Calculated properties

Task: estimate the DFT-r2SCAN result for In2(HPO3)3 (space group P63/m) (at 300 K).
Answer: cubic force at classical thermal amplitudes (% of harmonic) 15

Task: estimate the DFT-HSE06 result for Zn vacancy in ZnTe (space group F-43m) (remark: another spin is within 0.1 eV).
Answer: total magnetization for charge state q = 0 0 Bohr magnetons